First-principles data

Crystal, Space group, Functional, Remark, Result
CsNdTe2, R-3m, SevenNet-l3i5 (machine-learned potential), not the ground state, conventional cell volume (hexagonal axes) 513.6 Å³; number of formula units Z 3
NiAs-type titanium arsenide, -, r²SCAN+rVV10, -, cell volume V (Z = 2) 69.88 Å³
C3Si, P-4m2, Tersoff (force field), -, volume of the unit cell 35.12 Å³; number of formula units Z 1
CuSn4, Ccce, PBEsol, -, unit-cell volume 466.9 Å³; number of formula units Z 4; volume per atom 23.34 Å³
B2 GaRu, Pm-3m, LDA, -, volume of the conventional unit cell 26.21 Å³; number of atoms in the cell 2; volume per atom 13.10 Å³
Cs2SiF6, Fm-3m, PBEsol, -, volume of the conventional unit cell 689.5 Å³; number of atoms in the cell 36; volume per atom 19.15 Å³
CdO48Pb15Sb8Tm8, P1, r²SCANh, -, cell volume (80 atoms) 1114 Å³
Mn7Sb8, P-3m1, r²SCAN+rVV10, -, volume of the unit cell (15 atoms) 328.9 Å³
Mo4O11, Pnma, r²SCAN+U, -, cell volume V 924.0 Å³; number of formula units Z 4; volume per atom 15.40 Å³
Cd5Ga3, Pmmm, PBE, -, unit cell volume 173.6 Å³; number of atoms in the cell 8; volume per atom 21.70 Å³
β1-NiZn, -, WC, -, cell volume 23.08 Å³; number of atoms in the cell 2
Cl4CrLi2, C2/m, HSE06, -, volume of the unit cell 281.6 Å³; number of atoms in the cell 14; volume per atom 20.11 Å³
AcBi2Li2Na, P-3m1, B1WC, -, unit cell volume (Z = 1) 159.2 Å³
Mg2O2PbS2Sr, P3m1, rVV10, -, unit-cell volume (8 atoms) 165.2 Å³; volume per atom 20.65 Å³
Ag3Mo4O12, Im-3, r2SCAN, -, cell volume (38 atoms) 456.1 Å³; volume per atom 12.00 Å³
CGaHf2, R-3m, r²SCAN+rVV10, -, "volume of the conventional unit cell (hexagonal axes, 12 atoms) 191.7 Å³"